Simulation summary

We ran an independent-particle absorption spectrum with spin-orbit coupling (PBE, with HSE06's shift) on double perovskite LuBa2SbO6 (gap: HSE06, wavelength: 266, thickness: 500) and found that its theoretical absorption onset offset E_onset − E_g including SOC is 0.19 eV, its polarization anisotropy of the absorption onset with spin-orbit coupling is 0.00 eV, its absorption coefficient α at λ = 266 nm (SOC included) is 0.00 per μm, its upper limit of solar power conversion efficiency (PCE) for a 500 nm film with SOC included is 0.0 %, its index of refraction at λ = 266 nm with spin–orbit interaction is 2.19 and its birefringence Δn at 266 nm including spin-orbit coupling is 0.000.